At the r²SCAN+U level, a neutral cobalt vacancy in spinel cobalt(II,III) oxide (Wyckoff position 8a at (0.12, 0.12, 0.12), Co-rich limit) shows a total magnetic moment change ΔM of 1 μB.